Hf₂RhAl₃ in P6₃/mmc, hexagonal / r2SCAN / logarithmic volume derivative of the magnetic moment 1.02 / inverse volume compressibility 150 GPa
MnPd₃Al₂ in P4/mmm, tetragonal / r2SCAN / logarithmic volume derivative of the magnetic moment 0.40 / inverse volume compressibility 152 GPa
La4Sn2O in I4/mmm / r2SCAN / logarithmic volume derivative of the magnetic moment 0.96 / inverse volume compressibility 61.4 GPa
VFe2Zn in Fm-3m / r2SCAN / logarithmic volume derivative of the magnetic moment 1.22 / inverse volume compressibility 130 GPa
Cr₂SnV₃(PO₄)₆ in P1, triclinic / r2SCAN+U / logarithmic volume derivative of the magnetic moment 0.22 / inverse volume compressibility 140 GPa
Ta₂MnPt₉ in P4/mmm, tetragonal / r2SCAN / logarithmic volume derivative of the magnetic moment 0.26 / inverse volume compressibility 254 GPa
CaFe₆Al₆ in Immm, orthorhombic / r2SCAN / logarithmic volume derivative of the magnetic moment 1.23 / inverse volume compressibility 114 GPa
Sr₂CoScPO₃ in P4/nmm, tetragonal / r2SCAN / logarithmic volume derivative of the magnetic moment 0.71 / inverse volume compressibility 104 GPa
VCo2Ni in P4/mmm / r2SCAN / logarithmic volume derivative of the magnetic moment 3.23
ScVFe₄ in F4̄3m, cubic / r2SCAN / logarithmic volume derivative of the magnetic moment 0.94 / inverse volume compressibility 128 GPa